{"formula": "Li3Tl3MgBr8", "sg": "R-3m", "xc": "r²SCAN+rVV10", "effective mass of electrons in the (001) plane [mₑ]": 0.47, "m_e* along c [mₑ]": 0.38}
{"formula": "Mg2LaTaO6", "sg": "R-3", "xc": "GAM", "remark": "doubtful", "orientationally averaged effective hole mass (harmonic average) [mₑ]": 3.581}
{"formula": "monoclinic Rb3AgF6", "sg": "P2_1/c, monoclinic", "xc": "r2SCAN", "shortest Ag–F distance [Å]": 2.08, "shortest Rb–F distance [Å]": 2.68}
{"formula": "trigonal BaGe2", "sg": "P-3m1, trigonal", "xc": "r2SCAN", "electronic density of states at the Fermi level N(E_F) [per eV per atom]": 0.097}
{"formula": "CaAl2B28", "sg": "P1", "xc": "r2SCAN", "energy above the convex hull [meV atom⁻¹]": 0.0, "E_coh [eV per atom]": 6.06, "theoretical density [g cm⁻³]": 2.67}
{"formula": "KPtAgH6", "sg": "P312", "xc": "r2SCAN", "main component V_zz of the EFG tensor at H [×10²¹ V/m²]": 1.25, "η_Q(H)": 0.23, "unsigned quadrupole coupling constant (QCC) of H [MHz]": 0.086, "highest zero-field quadrupole resonance frequency of the H nuclei [MHz]": 0.070}
{"formula": "orthorhombic TlBa2FeO5", "sg": "Cmc2_1, orthorhombic", "xc": "r²SCAN+U shifted to the HSE06 gap", "calculated E_onset − E_g [eV]": 0.27, "threshold energy for direct absorption of 10 per micrometer [eV]": 3.57, "coefficient of direct absorption for 589 nm light [per μm]": 0.00, "ideal solar conversion efficiency of a 0.5 micron thick PV cell without phonon-assisted absorption [%]": 5.4}
{"formula": "trigonal CaBeO2", "sg": "P3_121, trigonal", "xc": "r2SCAN", "energy separation between the two highest valence bands [eV]": 0.12}
{"formula": "monoclinic C6H4Cu2N4S2", "sg": "P2_1/c, monoclinic", "xc": "r²SCAN + SOC", "remark": "The undoped crystal's own electrons and holes change the coefficient by 10 μV/K or more up to 10¹⁹ per cm³ at 900 K, and the second set's often at heavier doping and lower temperature too. Those values hang on the gap, and on giving electrons and holes the same relaxation time. r2SCAN usually makes a gap too narrow. HSE06 gives these bands a gap of 2.05 eV", "thermopower S (undoped, best-conducting direction, 600 K) [μV K⁻¹]": 388, "thermopower S (undoped, best-conducting direction, 900 K) [μV K⁻¹]": 347, "undoped Seebeck coefficient along the second-best conducting direction at 600 K [μV K⁻¹]": 924, "undoped Seebeck coefficient along the second-best conducting direction at 900 K [μV K⁻¹]": 667}
{"formula": "monoclinic GaH2(BH4)", "sg": "C2/c, monoclinic", "xc": "HSE06", "clamped-ion dielectric permittivity ε(∞)": 2.88, "refraction index": 1.70, "linear birefringence": 0.127, "normal-incidence reflectivity from ε_∞": 0.067, "optical polarizability [Å³ per formula unit]": 7.18}
{"formula": "delafossite YCuO2", "sg": "R-3m, rhombohedral", "case": "absolute temperature 300 K", "xc": "r2SCAN", "phonon thermal conductivity along the a axis [W/mK]": 18, "κ_lat (b axis) [W/mK]": 18, "c-axis phonon thermal conductivity k_ph [W/mK]": 25}
{"formula": "orthorhombic perovskite NdScO3", "case": "free holes", "xc": "HSE06", "S (300 K, doping 1e+18 cm⁻³) [μV K⁻¹]": 676, "S (300 K, doping 1e+19 cm⁻³) [μV K⁻¹]": 478, "S (300 K, doping 1e+20 cm⁻³) [μV K⁻¹]": 291, "S (300 K, doping 1e+21 cm⁻³) [μV K⁻¹]": 136}